Task: estimate the DFT-r2SCAN result for rhombohedral Zn2ScSbO6 (R3, no. 146).
Answer: E_f -2.2 eV atom⁻¹

Q: What does DFT-r2SCAN give for Ca2P2S6 (P21/c)?
A: The elastic stiffness C46 is 1.3 GPa.